Computed values

Formula	Space group	Method	Result
rhombohedral CaMg2Co9	R-3m, rhombohedral	DFT (r2SCAN)	nearest neighbours (Co–Co) 2.40 Å; nearest neighbours (Mg–Co) 2.81 Å; nearest neighbours (Ca–Co) 2.84 Å
LaAlTe2	Pm	r²SCAN+rVV10 shifted to the HSE06 gap	refractive index at 589 nm (along b) 3.31; refractive index at 589 nm (along a) 4.53; refractive index at 589 nm (perpendicular to the ab plane) 4.71
monoclinic Sc3Zn2In4	C2/m, monoclinic	DFT (r2SCAN)	wavelength (dip in reflectance) 470 nm; reflectance (dip in reflectance) 47 %
Rb3MnH8	P63mc	DFT (r2SCAN)	hole mass (along c) 1.4 m_e